Simulation summary

B2AsN [P-4m2, tetragonal], pressurized to 4 GPa; HSE06 hybrid DFT; calculated electronic band gap: 0.89 eV